Computed values

| crystal | symmetry | theory | ω$_{max}$ (r2SCAN) [cm-1] | softest cell-doubling zone-boundary phonon in r2SCAN (imaginary frequencies given as negative) [cm-1] | r2SCAN ratio of the top to the bottom of the first phonon gap (1 if gapless) | 1D u$_{rms}$(Au) at 0 K (r2SCAN) [Å] | gold phonon band centre ω$_{av}$ (r2SCAN) [cm-1] | mean force constant of Au (r2SCAN) [N/m] |
|---|---|---|---|---|---|---|---|---|
| Au$_4$Cd | I4/m, No. 87 | r²SCAN, harmonic | 144 | 35 | 1 | 0.03736 | 74 | 75 |